r2SCAN run on Cr2ZnBaO8 (R-3) finished: energy offset between the first and second valence bands = 0.01 eV
r2SCAN+rVV10 run on SrCs2H4 (I4/mmm) finished: energy offset between the first and second valence bands = 0.26 eV
r2SCAN run on BiAlPt2Zr2 (I-42d) finished: energy offset between the first and second valence bands = 0.00 eV
r2SCAN run on LuAlO3 (LuAP) (P63/mmc) finished: energy offset between the first and second valence bands = 0.44 eV
r2SCAN+rVV10 run on B1 radium sulfide finished: energy offset between the first and second valence bands = 0.00 eV
r2SCAN run on Li7N2I (R3m) finished: energy offset between the first and second valence bands = 0.00 eV
r2SCAN+rVV10 run on Hg2SeO2F2 (P2/c) finished: energy offset between the first and second valence bands = 0.14 eV
r2SCAN run on CuBi2SbO6 (P21/c) finished: energy offset between the first and second valence bands = 0.00 eV
r2SCAN+rVV10 run on TlBaSeBr (R-3m) finished: energy offset between the first and second valence bands = 0.01 eV
r2SCAN run on Ga9KFr2 (I-4m2) finished: energy offset between the first and second valence bands = 0.47 eV
r2SCAN+rVV10 run on ZnRb3Br5 (Pnma) finished: energy offset between the first and second valence bands = 0.00 eV
r2SCAN run on MgCuP (P63mc) finished: energy offset between the first and second valence bands = 0.00 eV